Formula; Symmetry; Case; Method; Remark; Result
La4Zr3O12; No. 2; (010) face, O termination above ZrO, from the bulk band edges; HSE06; -; surface electron affinity (EA) 1.6 eV
ordered PbS0.75Se0.25; No. 11; (010) face, 10.5 Å slab; HSE06; -; surface electron affinity (EA) 3.6 eV
Pb3(AsO4)2 (lead(II) arsenate); No. 166; (10-14) face, O termination above 2 O, As and Pb, from the bulk band edges; r²SCAN; -; surface electron affinity (EA) 3.8 eV
Ag2MnCr2S6; No. 12; (010) face, 5.1 Å slab; r2SCAN+rVV10; doubtful: the run may have ended in a false, metastable or unconverged electronic or spin state; surface electron affinity (EA) 5.0 eV
C10H18Cu2N4O10; No. 2; (010) face, half a plane of H termination above O, 2 H, half a plane of H and NO, from the bulk band edges; r2SCAN+rVV10; -; surface electron affinity (EA) 3.1 eV
C5H10N7NaO2; No. 2; (101) face, H (out of NaH) termination above O (out of H2O), 2 H (out of H2O), N, CN, Na (out of NaH) and N, from the bulk band edges; r2SCAN+rVV10; -; surface electron affinity (EA) 1.2 eV
Cd4SSe2Te; No. 121; (100) face, 6.1 Å slab; r²SCAN; -; surface electron affinity (EA) 3.7 eV
WMo2S6; -; two-dimensional structure, biaxial strain ε_∥ = +1.5%; HISS; -; electron affinity (EA) 4.6 eV